Calculated properties

crystal, symmetry, functional, result
Be2IrSr, "R-3m, rhombohedral", r²SCAN, "conventional cell volume (hexagonal axes, Z = 3) 214.1 Å³; volume per atom 17.84 Å³"
In3PdCa, "Pnma, orthorhombic", r²SCAN, conventional cell volume 473.4 Å³; number of atoms in the cell 20
LaSbS2Br2, "P21/c, monoclinic", vdW-DF3-opt2, conventional cell volume (48 atoms) 1328 Å³
WNb2TiP4, "Pmm2, orthorhombic", PBEsol, conventional cell volume 120.0 Å³; number of atoms in the cell 8
Be2Ni3Mn, "P4/mmm, tetragonal", r²SCAN, conventional cell volume 116.6 Å³; number of formula units Z 2
Ga2Al2PAs2Sb, "P1, triclinic", PET-OMat-S (machine-learned potential), conventional cell volume 195.2 Å³; number of formula units Z 1
Ni3Sr2, "Immm, orthorhombic", r²SCAN, conventional cell volume 203.2 Å³; number of formula units Z 2
PdSiGe2P2, "P1, triclinic", PET-MAD-S 1.6 (machine-learned potential), conventional cell volume 218.4 Å³; number of formula units Z 2